Calculations on the strontium indium gallium sulfide Sr₂In₃GaS₈ (space group P222, orthorhombic) with LDA (remark: doubtful: it includes the strain energy of another functional's geometry) yield an enthalpy of mixing ΔH_mix from the I422 end members SrIn₂S₄ and SrGa₂S₄ of 7.222 meV/atom.